When SiO2 in Pna21 is calculated with Vashishta (force field), the conventional cell volume (12 atoms) is 169.1 Å³. When CeNi2Al3 in No. 191 is calculated with revTPSS, the conventional cell volume is 94.80 Å³ and the number of atoms in the cell is 6. We ran r²SCAN on Na2ZnSnS4 in No. 7 and found that its conventional cell volume is 401.3 Å³, its number of formula units Z is 2 and its volume per atom is 25.08 Å³. We ran Stillinger-Weber (force field) on ordered Cd0.5Zn0.5Te in No. 115 and found that its conventional cell volume is 124.2 Å³ and its number of atoms in the cell is 4. We ran PBEsol on Sr2Pd3ZnAl2Ga2 in I212121 and found that its conventional cell volume (Z = 4) is 786.3 Å³. We ran r²SCAN on Na2Ga5Ge3 in No. 115 and found that its conventional cell volume is 204.6 Å³ and its number of atoms in the cell is 10. We ran PET-OMat-S (machine-learned potential) on PtNi2 in I4/mmm and found that its conventional cell volume is 75.18 Å³ and its number of formula units Z is 2. When aluminum nitride (AlN) in No. 136 is calculated with SCAN+rVV10, the conventional cell volume is 85.94 Å³, the number of formula units Z is 4 and the volume per atom is 10.74 Å³. When Bi2O3 in P42/mcm is calculated with PBEsol, the conventional cell volume (Z = 2) is 167.3 Å³. When CoAlVO4 in No. 74 is calculated with r²SCAN, the conventional cell volume (Z = 4) is 280.0 Å³. We ran PET-OMat-S (machine-learned potential) on InAl2N2As in No. 44 and found that its conventional cell volume is 186.0 Å³ and its number of atoms in the cell is 12. We ran PET-OMat-S (machine-learned potential) on InAl5P6 in No. 156 and found that its conventional cell volume is 260.7 Å³ and its number of formula units Z is 1.